First-principles data

Cd5SeTe4 in Cm was studied in r2SCAN meta-GGA, where its unit cell volume equals 678.8 Å³ and its number of formula units Z equals 2.
Within DFT (PBEsol), TiGe₃O₈ in C2/m, no. 12 is found to have a unit-cell volume (Z = 2) of 232.3 Å³.
Within DFT (PBE), hexagonal delafossite CuScO₂ is found to have a unit-cell volume of 104.2 Å³, a number of atoms in the cell of 8 and a volume per atom of 13.02 Å³.
Within r²SCAN+rVV10, K2ReOBr5 in I4mm is found to have a conventional cell volume of 513.5 Å³, a number of formula units Z of 2 and a volume per atom of 28.53 Å³.
phenacite-type Ge₃N₄ was studied in SevenNet-l3i5 (machine-learned potential), where its unit cell volume equals 177.7 Å³ and its number of atoms in the cell equals 14.
Within r2SCAN meta-GGA, PbHg4S5 in Imm2 is found to have a conventional cell volume (Z = 2) of 553.4 Å³.
Within DFT (PBE), alpha-Ta is found to have a conventional cell volume (2 atoms) of 36.59 Å³.
WC-type TaC in P6̄m2, no. 187 was studied in r2SCAN meta-GGA, where its volume of the unit cell equals 23.12 Å³ and its number of atoms in the cell equals 2.
Within GFN1-xTB (tight binding), NbWSe4 in Pm is found to have a unit cell volume of 107.4 Å³ and a number of atoms in the cell of 6.
Ag₂GaBSe₄ in I4̄, no. 82 was studied in r²SCAN+D3(BJ), where its unit cell volume equals 345.4 Å³ and its number of formula units Z equals 2.
TiZr₃SSe₇ in P3m1, no. 156 was studied in vdW-DF-cx, where its volume of the unit cell equals 284.8 Å³ and its number of formula units Z equals 1.
Within HSE06 hybrid DFT, LaZnNS in Cmc2₁, no. 36 is found to have a cell volume V of 281.3 Å³ and a number of formula units Z of 4.
BaSrPd₄Bi₄ in C2/m, no. 12 was studied in DFT (PBE), where its unit cell volume equals 545.2 Å³, its number of formula units Z equals 2 and its volume per atom equals 27.26 Å³.
Within r2SCAN meta-GGA, V₃Te in Pm3̄n, no. 223 is found to have a unit cell volume of 116.4 Å³ and a number of formula units Z of 2.
Within r2SCAN meta-GGA, ScGa3N4 in Pmn21 is found to have a unit cell volume of 193.9 Å³ and a number of formula units Z of 2.
Within r²SCAN+SOC, Ba₈CuGa₂ in C2/m, no. 12 is found to have a unit cell volume (Z = 2) of 941.5 Å³.